Simulation summary

Calculations on Sr₃In₂Sn₄ (space group C2/m) with r2SCAN yield a NN In–Sn separation of 2.89 angstrom, a nearest-neighbour Sn–Sn distance of 2.95 angstrom and a NN Sr–Sn separation of 3.31 angstrom.
Calculations on ScRhPtCu (space group Pmmm) with r2SCAN yield a Sc 3d partial density of states at the Fermi level per eV per Sc atom of 0.33, a Rh 4d partial density of states at the Fermi level per eV per Rh atom of 0.70, a Pt 5d partial density of states at the Fermi level per eV per Pt atom of 0.27 and a Cu 3d partial density of states at the Fermi level per eV per Cu atom of 0.16.
Calculations on RbYBe₂Br₈ (space group R-3) with r2SCAN+rVV10 yield an electron band mass of 3.00 mₑ.
With r2SCAN, we obtain for Zr₂ON₂ (space group P1) a longitudinal piezoelectric e constant maximised over direction of 0.21 C/m², a piezoelectric coefficient d33 maximized over crystal orientation of 0.8 pC/N, a highest piezoelectric d constant for shear deformation of 1.3 pC/N, a magnitude of the hydrostatic piezoelectric coefficient dh of 0.3 pC/N, a maximum g33 over all directions of 3.3 mV m/N and a square of the maximum thickness-mode electromechanical coupling factor of 0.0 %.
Calculations on V₅Mo₂Cr₂ (space group P-1) with r2SCAN yield a bulk modulus of 129 GPa.
With r2SCAN+rVV10, we obtain for Ba₆Sn₇S₂₀ (space group C2/c) an E above hull of 18 meV/atom, an atomization energy per atom of 4.28 eV/atom, a crystal density of 4.22 g/cm3 and an E_form (SOC) of -1.275 eV/atom. Experimentally, Ba6Sn7S20 (monoclinic) has a density of 4.236 g/cm³ (calculated from lattice parameters, X-ray).
Calculations on LaIrGe₃ (space group I4mm) with r2SCAN yield a La 5d partial density of states at the Fermi level per eV per La atom of 0.21, a La 4f partial density of states at the Fermi level per eV per La atom of 0.095, an Ir 5d partial density of states at the Fermi level per eV per Ir atom of 0.29, a Ge 4s partial density of states at the Fermi level per eV per Ge atom of 0.037 and a Ge 4p partial density of states at the Fermi level per eV per Ge atom of 0.20.
With r2SCAN+rVV10, we obtain for P21/c La2SiO5(10-1) on Fm-3m KF(100) a W_sep of 0.44 J m⁻², a smallest cross-interface atomic separation of 2.43 angstrom and an interface dipole of 2.21 eV.
Calculations on Cu₄ScSe₄ (space group I-42m) with r2SCAN (remark: metallic, and in good metals electrons carry most of the heat) yield a bulk/shear modulus ratio of 2.30, a longitudinal wave velocity of 4.38 km/s, a sound velocity vT (shear mode) of 2.30 km/s, an average elastic wave velocity vm of 2.57 km/s, a θD of 280 K and a minimum lattice thermal conductivity of 0.67 W/(m K).
With PBEsol, we obtain for Ti₂PdCu (space group P4/mmm) a DOS within ~0.2 eV of EF of 1.331 states/eV per atom and an average band velocity magnitude at EF of 2.598 10⁵ m/s.
Calculations on MgGa2TeSe3 (space group P1) with r2SCAN and r2SCAN+rVV10 yield an index of refraction (polarization at polar angle 80° from z, azimuth −47° from x) of 2.496, an index of refraction (polarization at polar angle 79° from z, azimuth 46° from x) of 2.511 and an index of refraction (polarization at polar angle 15° from z, azimuth −179° from x) of 2.577.
Calculations on Cr₄V₂O₉ (space group P-3c1) (T/K = 300) with r2SCAN+U yield a 100 × F_cubic/F_harmonic at classical thermal displacements of 15, a percentage share of four-phonon interactions in the scattering of heat-conducting phonons of 2 and a wave-like tunneling share of κL in percent of 3.
Calculations on LaRh₆Ge₃As (space group P-6m2) with r2SCAN yield a cell volume per atom of 15.8 Å³ per atom.
With PET-MAD-S 1.6 (machine-learned potential), we obtain for BaSn₂F₆ (space group Immm) a minimum optical phonon frequency ω_min at the Γ point (imaginary modes negative) of -96.53 cm⁻¹.
Calculations on NaLiBe2Bi2 (space group P-3m1) with TASK yield a computed minimum direct energy gap of 1.403 eV.
With r2SCAN+rVV10, we obtain for Sr₂CuO₂IBr (space group I4mm) an E above hull of 3 meV/atom, an atomization energy per atom of 4.50 eV/atom, a crystal density of 5.34 g/cm3 and an E_form (SOC) of -2.113 eV/atom.
With PBEsol, we obtain for W₂ReC₃ (space group P-62c) a net magnetic moment μ of 0.00 Bohr magnetons per atom.
With r2SCAN, we obtain for Hf₂VAuN (space group P4/mmm) a mean Bader basin volume V_Bader of Hf of 13.4 Å³, a mean Bader basin volume V_Bader of V of 11.9 Å³, a mean Bader basin volume V_Bader of Au of 28.1 Å³ and a mean Bader basin volume V_Bader of N of 11.0 Å³.
With HSE06, we obtain for hydrogen in an interstitial position in GaS (space group P-6m2) an ε(+/-) − Ev of 1.30 eV and an Ec − ε(+/-) of 1.10 eV.
With PBEsol+DMFT, we obtain for BaRh₂Ge₂ (space group I4/mmm) a largest screened d-shell local moment in the paramagnetic phase of 0.037 μ_B, a largest instantaneous d-electron local moment of 1.167 μ_B and a m*/m_band of 1.045.
Calculations on Y2Si2O7 (space group Pnma) with r2SCAN with spin–orbit coupling yield a r²SCAN bandgap including SOC of 5.95 eV.
With r2SCAN, we obtain for HfTaNb2 (space group Fm-3m) a λ at the reflectance dip of 510 nm and a reflectivity at the dip wavelength of 36 %.
With r2SCAN, we obtain for Ca2PtSnO6 (space group P21/c) an elastic stiffness constant C46 of -4.4 GPa.
With HSE06, we obtain for a random substitutional alloy of Cu₂CdSi₀.₁₂₅Ge₀.₈₇₅S₄ (space group Pmn2₁) a computed band-gap energy of 1.75 eV.
Calculations on CSi7 (space group Pm) with HSE06 yield a computed band-gap energy of 0.00 eV.
Calculations on Ga3Rh5O12 (space group R3) (temperature: 300) with r2SCAN yield a κL along c at 300 K (r2SCAN-BTE) of 18.11 W/(m K).
With r2SCAN+rVV10, we obtain for RbBaP (space group P4/nmm) a computed band-gap energy of 1.23 eV.
Calculations on K₂HgF₄ (space group Fdd2) with r2SCAN shifted to the HSE06 gap yield a refractive index na at 589 nm of 1.62, a real part of the refractive index for E ∥ b at 589 nm of 1.60 and a refractive index along the c axis at 589 nm of 1.57.
With HSE06, we obtain for HgGaAlGeAs₄ (space group P-42₁m) a computed direct band gap of 0.86 eV.
Calculations on Cs₃Ce₃SnS₈ (space group R-3m) with r2SCAN+rVV10 yield a spin polarization P of the electric current of -42 %.
Calculations on Al₂SiTe (space group I-42d) (T/K = 600) with r2SCAN+rVV10 yield an a-axis κph within one 100 nm crystallite of 3.8 W/(m K), a single-grain lattice thermal conductivity κl (b axis, 100 nm grain) of 3.8 W/(m K) and a κL along c in a single 100 nm grain of 3.3 W/(m K).
With r2SCAN+D4, we obtain for BeZn₂CdSe₄ (space group P-42m) a mean clamped-ion dielectric constant of 6.232 and an orientationally averaged refractive index in the long-wavelength limit of 2.496.